delta-molybdenum monocarbide was studied in DFT-r2SCAN, where its cell volume equals 83.14 Å³ and its number of atoms in the cell equals 8.

RbAsCl₃F in #1 was studied in DFT-PBEsol, where its cell volume (Z = 1) equals 180.2 Å³.

rhombohedral BiAlO₃ in #161 was studied in SG4, where its cell volume (hexagonal axes) equals 328.3 Å³ and its number of atoms in the cell equals 30.

Within DFT-PBEsol, cadmium fluoride (CdF₂) in #136 is found to have a cell volume (Z = 2) of 91.99 Å³.

Within DFT-r2SCAN, MgCuAgZn₆ intermetallic in #8 is found to have a cell volume (18 atoms) of 262.5 Å³.

InGa3Al2P6 in P3m1 was studied in DFT-r2SCAN, where its cell volume (12 atoms) equals 254.9 Å³.

Within DFT-r2SCAN, Nb₁₅MoCo₁₆Sn₁₆ intermetallic in #217 is found to have a cell volume (Z = 2) of 1664 Å³ and a volume per atom of 17.33 Å³.

Within r2SCAN+U, copper cadmium fluoride (CuCdF₄) in #140 is found to have a cell volume (24 atoms) of 292.1 Å³.

Within DFT-r2SCAN, famatinite Cu₃SbS₄ in #121 is found to have a cell volume of 309.8 Å³ and a number of formula units Z of 2.

Within DFT-PBEsol, Ta in Im-3m is found to have a cell volume of 35.38 Å³ and a number of atoms in the cell of 2.

radium gadolinium tungsten oxide (Ra₂GdWO₆) in #36 was studied in r2SCAN+U, where its cell volume (80 atoms) equals 1290 Å³.

Mg₂SnPBr₃ in #123 was studied in DFT (LDA), where its cell volume equals 169.5 Å³ and its number of formula units Z equals 1.

ordered W₀.₅Mo₀.₅Ge₀.₇₅Si₁.₂₅ in #99 was studied in SevenNet-l3i5 (machine-learned potential), where its cell volume equals 171.7 Å³ and its number of atoms in the cell equals 12.

Within PET-OMAD-S (machine-learned potential), niobium tungsten oxide (NbW₃O₈) in #65 is found to have a cell volume (24 atoms) of 269.3 Å³.

Within SevenNet-0 (machine-learned potential), Sn₂SiGeO₈ in #6 is found to have a cell volume of 128.3 Å³ and a number of formula units Z of 1.

ordered Sc₀.₅Ga₀.₅N in #166 was studied in PET-OMAD-S+D3(BJ) (machine-learned potential), where its cell volume (hexagonal axes, 12 atoms) equals 120.6 Å³.

Within r2SCAN0, silica (SiO₂) in #206 is found to have a cell volume (Z = 16) of 599.0 Å³ and a volume per atom of 12.48 Å³.

Within DFT-PBE, TaSbO₅ in #63 is found to have a cell volume (Z = 4) of 526.6 Å³.

Within DFT-r2SCAN, cesium silver iodide (CsAgI₃) in #139 is found to have a cell volume of 828.8 Å³ and a number of formula units Z of 4.

Within DFT-PBE, GeSnSTe in R3m is found to have a cell volume (hexagonal axes) of 324.1 Å³ and a number of atoms in the cell of 12.

Within PET-OMat-S (machine-learned potential), CeZr intermetallic in #166 is found to have a cell volume (hexagonal axes, 6 atoms) of 153.4 Å³.

Li₂CdPb intermetallic in #225 was studied in DFT-PBE, where its cell volume (16 atoms) equals 332.0 Å³.

Within DFT-r2SCAN, LaAlO3 in Imma is found to have a cell volume of 217.6 Å³ and a number of formula units Z of 4.

Ta₅W₂Fe₆ intermetallic in #166 was studied in DFT-r2SCAN, where its cell volume (hexagonal axes) equals 565.1 Å³ and its number of atoms in the cell equals 39.